Computed values

Task: estimate the r²SCAN result for ordered Nb3W0.5Mo0.5 (space group Amm2, orthorhombic).
Answer: volume of the unit cell (16 atoms) 277.6 Å³ and volume per atom 17.35 Å³

Q: What does r2SCAN+rVV10 give for Ca35NbN12Te18 (space group P1, triclinic)?
A: The volume of the unit cell is 1606 Å³ and the number of atoms in the cell is 66.

Task: estimate the HSE06+D3 result for Na6OSe2 (space group I4/mmm, tetragonal).
Answer: volume of the unit cell 346.5 Å³ and number of formula units Z 2

Task: estimate the SCAN+rVV10 result for NaBiSn2O6 (space group Imm2, orthorhombic).
Answer: volume of the unit cell 253.3 Å³ and number of atoms in the cell 20